According to r²SCAN+rVV10, rhombohedral CuGeSbTe (space group R-3m) has a total spin moment of 0.00 μB/formula unit.
At the GGA-PBE level, Cs3AuSe (space group Cmcm) shows a net moment of 0.00 μB/formula unit.
At the BEEF-vdW level, cubic Au3Mn4RhSb4 (space group P-43m) (remark: another spin order may be lower) shows a total magnetic moment of 18.01 μB/formula unit.
At the r²SCAN+rVV10 level, Ce2PdCuSb4 (space group P-4m2) shows a net magnetic moment of 0.00 μB per formula unit.
According to r²SCAN+rVV10, trigonal S4Se2V2Zr (space group P-3m1) (remark: another spin order may be lower) has a total spin moment per formula unit of 2.07 μB.
At the r2SCAN meta-GGA level, orthorhombic Co2Ge7Lu3 (space group Cmmm) shows a magnetic moment of 0.00 μB per formula unit.
According to GGA-PBE, CaCu5-type LaNi5 (space group P6/mmm) has a net magnetic moment per formula unit of 1.48 μB.
At the r2SCAN meta-GGA level, CaMgMn2O4 (space group Pmmn) shows a magnetic moment of 0.00 μB per formula unit.
At the r2SCAN meta-GGA level, monoclinic AgBaMnSe3 (space group P21/m) shows a net magnetic moment of 4.00 μB per formula unit.
At the r²SCAN+rVV10 level, Cs2PdSe2 (space group Immm) shows a magnetic moment of 0.00 μB/formula unit.
At the r2SCAN meta-GGA level, Pt2Sc2O7 (space group Fd-3m) shows a total spin moment per formula unit of 0.00 μB.
At the r2SCAN meta-GGA level, orthorhombic CuRh2Sn3Zr3 (space group Imm2) shows a net moment of 0.00 μB per formula unit.
According to DFT-LDA, orthorhombic CrGe2VZr2 (space group Immm) has a net magnetic moment per formula unit of 0.00 μB.
According to r2SCAN meta-GGA, monoclinic Ba15CdO64Ti24 (space group Cm) has a magnetic moment of 0.00 μB/formula unit.
According to r2SCAN meta-GGA, Sc4PdTe (space group Pnma) (remark: the magnetic order is undecided) has a net magnetic moment of 0.00 μB/formula unit.
At the r2SCAN meta-GGA level, orthorhombic GdO3Ta (space group Ima2) shows a net moment of 0.00 μB per formula unit.